First-principles data

crystal & functional & remark & result \\
\hline
W3Mn on an amorphous Al2O3 substrate & r2SCAN & a learned potential made the glass; this method failed a lab check: effective work function on HfO₂ & effective work function 4.041 eV \\
CdNi on an amorphous SiO2 substrate & r2SCAN & a learned potential made the glass & effective work function 3.814 eV; work function of the parted electrode 3.935 eV; unrelaxed work of separation 0.078 J/m² \\
Ti3Al on an amorphous ZrO2 substrate & r2SCAN & a learned potential made the glass; this method failed a lab check: effective work function on HfO₂ & effective work function 3.742 eV \\
Hf3Ag on an amorphous ZrO2 substrate & r2SCAN & a learned potential made the glass; this method failed a lab check: effective work function on HfO₂ & effective work function 3.721 eV \\
largely disordered Be3Ta on an amorphous HfO2 substrate, with 2 O/nm² at the interface & r2SCAN & a learned potential made the glass; this method failed its lab check & effective work function 3.817 eV \\
HfPt on amorphous SiO2 & r2SCAN & a learned potential made the glass & effective work function 4.00 eV; work function of the parted electrode 3.72 eV; unrelaxed work of separation 2.04 J/m² \\
MnMo on an amorphous SiO2 substrate & r2SCAN & a learned potential made the glass & effective work function 4.18 eV; work function of the parted electrode 3.94 eV; unrelaxed work of separation 2.01 J/m² \\
crystalline Cr on an amorphous ZrO2 substrate, with 7 O/nm² at the interface & r2SCAN & a learned potential made the glass; this method failed its lab check & effective work function 4.317 eV \\